Simulation summary

Compound & Space group & Theory & Remark & Result \\
\hline
tetragonal V5W2Ir & I4/mmm, no. 139 & r²SCAN & - & number of electrons in occupied 3d states per V atom 3.9; barycentre of the filled part of the V 3d band referenced to the Fermi energy -1.87 eV; number of electrons in occupied 5d states per W atom 5.1; barycentre of the filled part of the W 5d band referenced to the Fermi energy -2.48 eV; number of electrons in occupied 5d states per Ir atom 7.8; barycentre of the filled part of the Ir 5d band referenced to the Fermi energy -4.12 eV \\
hexagonal In7Ga4 & P-6m2, no. 187 & r²SCAN & - & unscreened free-electron (Drude) plasma energy 6.15 eV; lowest unscreened intraband plasma energy over electric-field directions 6.07 eV; lowest plasmon frequency 11.77 eV; −ε′/ε″ (633 nm) 1.7; fraction of incident sunlight absorbed by an opaque specimen 13 %; fraction of daylight transmitted by a 10-nm-thick film 13 % \\
Ta2Zn & Fmmm & PET-MAD-S 1.6 (machine-learned potential) & - & Voigt–Reuss–Hill shear modulus 72.06 GPa; Young's modulus (Voigt–Reuss–Hill average) 188.6 GPa; Poisson's ratio (Hill) 0.309; polycrystalline longitudinal elastic wave velocity v_l 4.282 km s⁻¹; S-wave velocity of the polycrystalline material 2.253 km s⁻¹; θ_D from elastic constants 293.7 K \\
Pb2PtO4 & Pbam & r²SCAN & - & K 37.0 GPa \\
CuZn2Al & Pmmn & r²SCAN & - & energy width ΔE of the hyperbolic window 0.18 eV; average interband contribution to Im(ε) in the 800–2500 nm range 28 \\
monoclinic Sc3Ta2WC6 & C2/m, no. 12 & r²SCAN & - & formation energy from the elements -0.72 eV atom⁻¹ \\
Nb6PtSn & Pm-3 & r²SCAN & - & volumetric mass density 10.1 g/cc \\
orthorhombic Ba2SiN2 & Cmce, no. 64 & r²SCAN & - & rms vibrational amplitude of N in the a direction at 298 K 0.140 Å; rms displacement of N along the b axis at 298 K 0.093 Å; √⟨u_c²⟩ of N at 298 K 0.117 Å \\
tetragonal BiAlPAs & P-4m2, no. 115 & rMS-RPBEl & - & theoretical energy band gap 0.00 eV \\
Fm-3m TiC(100) on I41/a HfGeO4(001) & - & r2SCAN+rVV10 & - & shortest interatomic distance across the interface 2.01 Å; interfacial dipole -0.391 eV \\
cubic K2TbNpO6 & Fm-3m, no. 225 & r²SCAN & - & first-neighbor distance r(Np–O) 2.01 Å; first-neighbor distance r(Tb–O) 2.26 Å; first-neighbor distance r(K–O) 3.02 Å \\
monoclinic Ba4PdN & C2/m, no. 12 & r2SCAN+rVV10 & - & number of electrons in occupied 5p states per Ba atom 6.0; barycentre of the filled part of the Ba 5p band referenced to the Fermi energy -14.10 eV; number of electrons in occupied 4d states per Pd atom 9.7; barycentre of the filled part of the Pd 4d band referenced to the Fermi energy -3.22 eV; number of electrons in occupied 2p states per N atom 4.7; barycentre of the filled part of the N 2p band referenced to the Fermi energy -1.95 eV \\
amorphous Sb0.54Te0.46 & - & r2SCAN+rVV10 & a learned potential made the glass & specific mass 5.96 g/cc \\
tetragonal WCu2Al & P4/mmm, no. 123 & PBEsol & - & elastic tensor component C13 164.6 GPa; elastic tensor component C33 205.3 GPa; elastic tensor component C44 154.7 GPa; Poisson's ratio (Hill) 0.302; polycrystalline longitudinal elastic wave velocity v_l 5.335 km s⁻¹; S-wave velocity of the polycrystalline material 2.842 km s⁻¹ \\
UVB4 & Pbam & r²SCAN & - & density of states at the Fermi energy 0.45 per eV per atom \\
rhombohedral Rb2PuTa3O12 & R-3m, no. 166 & r2SCAN+U & - & number of electrons in occupied 5d states per Ta atom 2.3; centre of gravity of the occupied Ta 5d states with respect to the top of the valence band -3.48 eV; number of electrons in occupied 2p states per O atom 4.8; centre of gravity of the occupied O 2p states with respect to the top of the valence band -2.22 eV \\
orthorhombic Al2PTaO8 & Cmmm, no. 65 & PBEsol & - & volume 9.2 Å3/atom \\
Tl2SrCu2F7 & I4/mmm & r²SCAN & - & total DOS at the Fermi energy calculated with SOC 0.17 per eV per atom \\
orthorhombic BaRh2Ge4S6 & Pbca, no. 61 & r²SCAN & - & first-neighbor distance r(Ge–S) 2.22 Å; first-neighbor distance r(Rh–Ge) 2.39 Å; first-neighbor distance r(Ba–S) 3.31 Å \\
tetragonal La2Pt2Au & P4/mbm, no. 127 & r²SCAN & - & volume-normalised absorption cross-section of a small spherical particle in water over 400–700 nm 17 μm²/μm³; volume-normalised absorption cross-section of a small spherical particle in water over 700–1350 nm 7.0 μm²/μm³ \\
tetragonal PdAuSn4 & P4/mmm, no. 123 & r²SCAN & - & bare plasma frequency ω_pl 6.74 eV; square root of the mean-square Fermi velocity 10.2 ×10⁵ m/s; resistivity–mean free path product (ρλ) 11.5 ×10⁻¹⁶ Ω m²; lowest free-carrier plasma energy 6.67 eV; largest intraband plasma frequency 6.87 eV; product of bulk resistivity and mean free path (ρ_0λ) along the optimal axis 11.1 ×10⁻¹⁶ Ω m² \\
orthorhombic Ba2SrO3 & Fddd, no. 70 & r²SCAN & - & mean Ba on-site force constant 92 N/m; mean Sr on-site force constant 100 N/m; mean O on-site force constant 64 N/m \\
tetragonal Nb5RhIr4 & P4/mmm, no. 123 & r²SCAN & - & number of electrons in occupied 4d states per Nb atom 4.2; barycentre of the filled part of the Nb 4d band referenced to the Fermi energy -2.67 eV; number of electrons in occupied 4d states per Rh atom 8.2; barycentre of the filled part of the Rh 4d band referenced to the Fermi energy -2.91 eV; number of electrons in occupied 5d states per Ir atom 7.9; barycentre of the filled part of the Ir 5d band referenced to the Fermi energy -3.25 eV \\
tetragonal Na2PdIn8 & P4/mmm, no. 123 & r²SCAN & - & formation energy from the elements -0.25 eV atom⁻¹ \\